Computed values

Task: estimate the r²SCAN+U result for Ag3Ni3PdO8 (space group #12).
Answer: volume of the unit cell (30 atoms) 370.2 Å³

Task: estimate the PBEsol result for InGa3O6 (space group #146).
Answer: cell volume V (hexagonal axes) 312.0 Å³ and number of formula units Z 3

Task: estimate the SevenNet-l3i5+D3(BJ) (machine-learned potential) result for Hf2GeSiO8 (space group I-4m2).
Answer: conventional cell volume 270.0 Å³, number of atoms in the cell 24 and volume per atom 11.25 Å³

Task: estimate the MACE-MPA-0 (machine-learned potential) result for TaTiCo6 (space group P4/mmm).
Answer: unit cell volume (8 atoms) 95.46 Å³

Q: What does r²SCAN+rVV10 give for RhGeAs (space group Pmn21)?
A: The unit cell volume is 100.4 Å³ and the number of atoms in the cell is 6.

Q: What does MACE-MPA-0 (machine-learned potential) give for Sr2InTaO6 (space group I4/m)?
A: The unit cell volume is 278.1 Å³ and the number of formula units Z is 2.

Task: estimate the r²SCANh result for Ta7V7MoPoO40 (space group #8).
Answer: unit cell volume 1859 Å³ and number of atoms in the cell 112

Task: estimate the r2SCAN result for BaCaS2 (space group P63/mmc).
Answer: unit cell volume 220.3 Å³, number of atoms in the cell 8 and volume per atom 27.54 Å³

Q: What does PBEsol give for Cd3SeTe2 (space group #156)?
A: The volume of the unit cell is 387.4 Å³ and the number of atoms in the cell is 12.

Task: estimate the AM05 result for BaSrAl4 (space group #216).
Answer: unit cell volume 571.5 Å³ and number of formula units Z 4

Q: What does r²SCAN+U give for NaTiF4 (space group #60)?
A: The cell volume V (Z = 4) is 316.8 Å³.

Q: What does vdW-DF3-opt1 give for SbAlO3 (space group #160)?
A: The unit cell volume (hexagonal axes) is 169.6 Å³ and the number of atoms in the cell is 15.

Task: estimate the r2SCAN result for Mg2AgAl (space group Fm-3m).
Answer: conventional cell volume 296.3 Å³ and number of atoms in the cell 16

Task: estimate the r2SCAN result for MgZn2Ga3 (space group #166).
Answer: unit cell volume (hexagonal axes) 626.0 Å³ and number of formula units Z 6

Q: What does r2SCAN give for HfZr2 (space group #191)?
A: The unit cell volume (3 atoms) is 67.92 Å³ and the volume per atom is 22.64 Å³.

Task: estimate the PBEsol result for LaFeSi (space group #129).
Answer: volume of the unit cell (Z = 2) 114.9 Å³